According to HSE06 hybrid DFT, NiNb5 (No. 65) (at 20 GPa) has a lowest ω_opt(Γ) (< 0 if imaginary) of 102.5 cm⁻¹.
At the r2SCAN+rVV10 level, a random alloy of Pb0.889Mg0.111Se (Fm-3m) shows a mean first-shell distance R for Pb–Se pairs of 3.07 Å and a mean first-shell distance R for Mg–Se pairs of 2.85 Å.
At the r2SCAN+rVV10 level, In2RbCsI6 (No. 146) shows a formation energy from the elements of -1.05 eV atom⁻¹.
According to r2SCAN meta-GGA, Al3CrNi2O8 (No. 166) has a computed Eg of 1.18 eV.
At the r2SCAN meta-GGA level, Sn2Au3La (No. 71) shows an intensity reflection coefficient at 450 nm of 54 %, an intensity reflection coefficient at 550 nm of 61 %, an intensity reflection coefficient at 633 nm of 67 % and an intensity reflection coefficient at 650 nm of 68 %.
According to r2SCAN with HSE06 band edges, a niobium vacancy in α-NbO2 (site 16f at 0.13 0.38 0.22) (remark: further charges may be stable; The perfect crystal gains by a distortion that a defect or a carrier set off in another calculation, so it is probably unstable at 0 K, and these numbers are for the undistorted form) has an ε(+3/-1) − Ev of 0.95 eV.
At the r2SCAN meta-GGA level, CdSiP2 (I-42d) shows a specific heat capacity at 300 K of 0.422 kJ/(kg K).
Measurements on Bi2Mo3O12 (P21/c) find a band gap of 2.88 eV. According to AM05, Bi2Mo3O12 (P21/c) has a computed Eg of 2.61 eV.